zirconium aluminum carbide (Zr5Al3C) (space group #193), (11-20)-oriented surface
functional: r2SCAN
surface energy: 1.9 J/m2

intermetallic La3AgGa2 (space group #123)
functional: r2SCAN
states at the Fermi level per eV per atom of its element (La 5d): 0.94
states at the Fermi level per eV per atom of its element (La 4f): 0.099
states at the Fermi level per eV per atom of its element (Ag 4d): 0.061
states at the Fermi level per eV per atom of its element (Ga 4s): 0.038
states at the Fermi level per eV per atom of its element (Ga 4p): 0.48